Within r2SCAN+rVV10, NaSrBi (space group P-62m, hexagonal) is found to have a distance between the nearest sodium and bismuth atoms of 3.18 Å and a distance between the nearest strontium and bismuth atoms of 3.49 Å. Within r2SCAN+rVV10, K3NpSn2Se6 (space group C2/m) is found to have a distance between the nearest neptunium and selenium atoms of 2.83 Å, a distance between the nearest tin and selenium atoms of 2.93 Å and a distance between the nearest potassium and selenium atoms of 3.26 Å.